r²SCAN+rVV10 run on LiH2F3 [Pnma, No. 62] finished: hole mass along the b-axis = 2.0 mₑ, c-axis hole effective mass = 13 mₑ, m_h* (∥ a) = 19 mₑ
r²SCAN+rVV10 run on TlAuCl4 [C2/c, No. 15] finished: hole effective mass m_h* at 9° from [100] = 1.2 mₑ, hole mass along the b-axis = 2.8 mₑ, hole effective mass at 9° from the normal to the ab plane = 3.4 mₑ
r²SCAN+rVV10 run on orthorhombic GeSe finished: m_h* (∥ a) = 0.70 mₑ, c-axis hole effective mass = 1.2 mₑ, hole mass along the b-axis = 1.6 mₑ
r²SCAN+rVV10 run on NaLi2IrCl8 [P-1, No. 2] finished: effective mass of holes at an angle of 5° to [1−11] = 4.5 mₑ, effective mass of holes at an angle of 6° to [1−1−1] = 5.6 mₑ, effective mass of holes at an angle of 21° to [110] = 13 mₑ
r²SCAN+rVV10 run on Co(ClO4)2 [R-3] finished: m* of holes parallel to the (001) plane = 7.4 mₑ
r2SCAN run on Cs3NaBe2H8 [P-3m1, No. 164] finished: m* of holes parallel to the (001) plane = 6.7 mₑ, c-axis hole effective mass = 0.81 mₑ
r²SCAN+rVV10 run on PdB2S4O16 [P-1, No. 2] finished: hole effective mass m_h* at 2° from [100] = 13 mₑ
r²SCAN+rVV10 run on BaYAgTe2S [Cmcm] finished: m_h* (∥ a) = 0.31 mₑ, hole mass along the b-axis = 0.60 mₑ, c-axis hole effective mass = 1.7 mₑ
r²SCAN+rVV10 run on CsBiSeS [R3m, No. 160] finished: m* of holes parallel to the (001) plane = 0.84 mₑ, c-axis hole effective mass = 1.9 mₑ
r2SCAN run on AmPO4 [P21/c, No. 14] finished: hole effective mass m_h* at 13° from [100] = 9.3 mₑ, hole mass along the b-axis = 21 mₑ, hole effective mass at 13° from the normal to the ab plane = 22 mₑ
r2SCAN run on Tm2Si2O7 [C2/m, No. 12] finished: hole effective mass m_h* at 31° from [100] = 1.8 mₑ, hole effective mass at 31° from the normal to the ab plane = 5.9 mₑ, hole mass along the b-axis = 6.2 mₑ
r²SCAN+U+rVV10 run on (NH4)2Mn(H2P2O7)2·2H2O [P-1] finished: hole mass along the b-axis = 16 mₑ
r²SCAN+U run on Ba2CoMnAl2F14 [C2/c, No. 15] finished: c-axis hole effective mass = 32 mₑ, hole mass along the b-axis = 49 mₑ
r²SCAN+rVV10 run on RbLiTcCl6 [P-31c, No. 163] finished: m* of holes parallel to the (001) plane = 7.7 mₑ, c-axis hole effective mass = 14 mₑ
r²SCAN+U run on Ac2MnSnO6 [C2/m, No. 12] finished: hole effective mass at 3° from the normal to the bc plane = 0.92 mₑ, hole effective mass m_h* at 3° from [001] = 1.7 mₑ, hole mass along the b-axis = 1.7 mₑ
r2SCAN run on LaZn3N3 [P63/mmc, No. 194] finished: m* of holes parallel to the (001) plane = 0.71 mₑ, c-axis hole effective mass = 4.6 mₑ